DFT results

Q: What does r2SCAN give for monoclinic Y5Pt2O12 (C2/m, monoclinic)?
A: The nearest-neighbour bond length d(Pt–O) is 1.97 angstrom and the nearest-neighbour bond length d(Y–O) is 2.27 angstrom.

Task: estimate the r2SCAN result for trigonal SrTi(AsO4)2 (P-3, trigonal).
Answer: nearest-neighbour bond length d(As–O) 1.65 angstrom, nearest-neighbour bond length d(Ti–O) 1.94 angstrom and nearest-neighbour bond length d(Sr–O) 2.83 angstrom

Task: estimate the r2SCAN result for rhombohedral Sc4MgRuGa2 (R-3m, rhombohedral).
Answer: nearest-neighbour bond length d(Sc–Ru) 2.66 angstrom, nearest-neighbour bond length d(Sc–Ga) 2.79 angstrom and nearest-neighbour bond length d(Sc–Mg) 2.99 angstrom

Task: estimate the r2SCAN+rVV10 result for orthorhombic LaBi3O4Br4 (Amm2, orthorhombic).
Answer: nearest-neighbour bond length d(Bi–O) 2.25 angstrom, nearest-neighbour bond length d(La–O) 2.41 angstrom, nearest-neighbour bond length d(La–Br) 3.13 angstrom and nearest-neighbour bond length d(Bi–Br) 3.19 angstrom

Task: estimate the r2SCAN+rVV10 result for monoclinic LiLuCl4 (P2/c, monoclinic).
Answer: nearest-neighbour bond length d(Li–Cl) 2.49 angstrom and nearest-neighbour bond length d(Lu–Cl) 2.51 angstrom

Q: What does r2SCAN+U give for orthorhombic Zn2Mn3O8 (Pmn21, orthorhombic)?
A: The nearest-neighbour bond length d(Mn–O) is 1.85 angstrom and the nearest-neighbour bond length d(Zn–O) is 1.93 angstrom.

Task: estimate the r2SCAN result for tetragonal Ba2Rh4InSb3 (P-4m2, tetragonal).
Answer: nearest-neighbour bond length d(Rh–Sb) 2.67 angstrom, nearest-neighbour bond length d(Rh–In) 2.70 angstrom and nearest-neighbour bond length d(Ba–Rh) 3.54 angstrom

Task: estimate the r2SCAN+rVV10 result for monoclinic Tl4OIBr (P21/m, monoclinic).
Answer: nearest-neighbour bond length d(Tl–O) 2.29 angstrom, nearest-neighbour bond length d(Tl–Br) 3.24 angstrom and nearest-neighbour bond length d(Tl–I) 3.47 angstrom